Simulation summary

compound & symmetry & method & unit-cell volume [Å³] & number of formula units Z \\
\hline
trigonal SnZrS$_{4}$ & P3m1 & PBE+D3(BJ) & 134.2 & 1 \\